Crystal  Symmetry  Case  Method  Result
orthorhombic MnPtNi₄  Cmmm  +0.75% strain applied along the [100] axis  r²SCAN  longest Pt–neighbour distance in the first coordination sphere 2.616 angstrom; mean lateral strain ε_lat -0.270 %
orthorhombic ordered In₀.₂Al₀.₈Sb  Imm2  Co(In), Δμ at the growth limit of lowest defect ΔH_f  r2SCAN+rVV10 with HSE06 band edges  formation energy (E_F = E_g/2) 1.43 eV
orthorhombic Ra₂In₂O₅  Ima2  In(Ra)  HSE06  trap level E_t − E_v (+1/0) 1.87 eV; trap depth E_c − E_t (+1/0) 0.01 eV
rhombohedral FrRhF₆  R3̄  -  HSE06  calculated minimum direct band gap 2.06 eV
Mg2(SO4)S  C2/m  -  r2SCAN+rVV10  heat of formation -2.00 eV per atom
triclinic CsSb₂Cl₇  P1̄  -  r2SCAN+rVV10  formation energy relative to the convex hull 5 meV atom⁻¹; cohesive energy E_c 2.94 eV per atom; density 3.37 g/cm³; SOC-corrected formation energy -1.378 eV per atom
Sc5Ag4Al  P4/mmm  -  PET-MAD-S 1.6 (machine-learned potential)  lowest q = 0 optical phonon frequency ν_opt (minus sign if imaginary) 56.06 1/cm
monoclinic AgSbO₂  P2₁/m  -  SevenNet-l3i5 (machine-learned potential)  mean atomic volume 18.6 Å3/atom
rhombohedral Sr₇CaMnFe₇O₂₄  R3m  -  r2SCAN+U  magnetization M 0.78 Bohr magnetons per atom
tetragonal KHBr₂(100) slab  I4/mcm  t_film = 7.3 Å  HISS+SOC  calculated energy band gap 6.17 eV
tetragonal HfV₄Mo₅  P4/mmm  -  r²SCAN  reflectivity for light of wavelength 450 nm 56 %; reflectivity for light of wavelength 550 nm 60 %; reflectivity for light of wavelength 633 nm 60 %; reflectivity for light of wavelength 650 nm 60 %
CaZnGe  P63/mmc  -  r²SCAN  mean atomic volume 21.6 Å3/atom
trigonal TlTiSbO₆  P312  -  Boltzmann equation in r2SCAN  wave-like tunneling fraction of the lattice thermal conductivity at 300 K from the Boltzmann transport equation with r2SCAN 4.07 %; highest-to-lowest directional ratio of lattice thermal conductivity κ_l at 300 K obtained by solving the BTE with r2SCAN force constants 1.10; r2SCAN phonon thermal conductivity κ_ph in the direction of poorest heat conduction at 300 K 6.08 W m⁻¹ K⁻¹; mean relative phonon linewidth at 300 K (BTE, r2SCAN) 1.83 %; κ_l,avg (300 K, phonon BTE, r2SCAN) 6.47 W m⁻¹ K⁻¹
monoclinic TcBr₃Cl  Cc  -  r2SCAN+rVV10  mean atomic volume 27.9 Å3/atom
Y5P4S  I4/m  -  r²SCAN  mean imaginary part of the interband dielectric function from 800 to 2500 nm 0.57
La2Mn2Se5  Ima2  -  r²SCAN  critical temperature for antiferromagnetic order 195 K; magnetic transition temperature from mean-field theory (MFT) 297 K; θ_CW -306 K; bandwidth of spin-wave excitations 38 meV; fastest spin-wave speed 12 km s⁻¹